CaPd2Ga5 [Immm]; r2SCAN; nearest neighbours (Pd–Ga): 2.43 Å; nearest neighbours (Ca–Pd): 3.24 Å